Simulation summary

Ti$_6$FeRh in I4/mmm by r2SCAN → crystallographic density D$_x$ 5.94 g cm⁻³
SrRhCuZn in R3m by r2SCAN → B$_0$ 63 GPa